Calculated properties

Within DFT (r2SCAN), Ga₃PtCa in Cmcm, No. 63 is found to have a formation energy of -0.75 eV per atom.